Simulation summary

Within r²SCAN + spin-orbit coupling, electrons as charge carriers in NiSiTe [Pca21] (remark: The undoped crystal's own electrons and holes change the coefficient by 10 μV/K or more up to 10²⁰ per cm³ at 300 K, up to 10²¹ at 600 K and up to 10²¹ at 900 K, and the second set's often at heavier doping and lower temperature too. Those values, of which some even have their sign reversed, hang on the overlap, and on giving electrons and holes the same relaxation time. r2SCAN can close a real gap. HSE06 gives these bands no gap) is found to have a (PF/τ)_max (300 K) of 2.9 ×10¹⁰ W/(m K² s), a (PF/τ)_max (600 K) of 7.0 ×10¹⁰ W/(m K² s) and a (PF/τ)_max (900 K) of 7.0 ×10¹⁰ W/(m K² s).
Within DFT-HSE06, the AsRuTa (111) surface [F-43m] (As termination above Ru, from the bulk band edges) is found to have a surface ionization energy of 5.6 eV.
In2MgRh3 [P-3m1] was studied in DFT-r2SCAN, where its atomic volume equals 16 Å³ per atom.
MoO11P3Si [R-3c] (evaluated at temperature T = 300 K) was studied in r²SCAN+U, where its lattice contribution to the thermal conductivity parallel to a equals 4.2 W/mK, its lattice thermal conductivity along the b axis equals 4.2 W/mK and its c-axis phonon thermal conductivity kph equals 4.1 W/mK.
BNiPd6 [R-3] (double counting: fixed, bands: pbesol, kelvin: 600) was studied in PBEsol+DMFT at 600 K with a fixed double counting, where its minimum of the magnetic-ion character at the VBM and at the CBM (DMFT, 0 if gapless or if the gap is set by a wide band) equals 0.00 %.
KNaH4N2 [Pm] was studied in DFT-HSE06 (remark: doubtful), where its harmonic average of the effective mass of holes over crystal directions equals 2.475 m₀.
Within DFT-r2SCAN, Mn2Tm [P63/mmc] (remark: 4f moments left out) is found to have a d(log moment)/d(log volume) of 0.72 and a K of 58.3 GPa.
I-42d CuBSe2(101) on Pbcm TlF(100) was studied in r²SCAN+rVV10 with HSE06 band edges, where its band offset VBM(film) − VBM(substrate) equals 1.45 eV and its band offset CBM(film) − CBM(substrate) equals 0.30 eV.
Within r²SCAN+rVV10, the rhombohedral PtTe(0001)/trigonal HfTe2(0001) interface is found to have a work of separation W_sep of 0.445 J/m², a minimum interfacial distance of 3.80 Å and a contact potential difference Φ(film) − Φ(substrate) of -0.0688 eV.
Within DFT-r2SCAN, Ca3Ga2P4 [Pnnm] is found to have a ⟨q_Bader⟩(Ca) of 1.44 e, a ⟨q_Bader⟩(Ga) of 0.80 e and a ⟨q_Bader⟩(P) of -1.48 e.
Within DFT-r2SCAN, BaGaGeIn2 [Imm2] is found to have a magnitude of CQ(Ga) of 20.8 MHz, a highest ν_NQR(Ga) of 11.7 MHz, a Ge-site Vzz of 2.15 ×10²¹ V/m², an EFG asymmetry parameter η at the Ge site of 0.29, a magnitude of CQ(Ge) of 10.2 MHz and a highest ν_NQR(Ge) of 1.68 MHz.
Within DFT-r2SCAN, LaLuO3 [P-6m2] is found to have a minimum optical phonon frequency ω_min at the Γ point (imaginary modes negative) of 82.75 cm⁻¹, a lattice thermal conductivity at 300 K, averaged over x, y and z of 11.80 W/mK, a 300 K lattice thermal conductivity (LTC) transverse to the c axis of 9.484 W/mK, a lattice contribution to the c-axis thermal conductivity at 300 K of 16.42 W/mK and an average lattice thermal conductivity of the isotopically pure crystal at 300 K of 11.80 W/mK.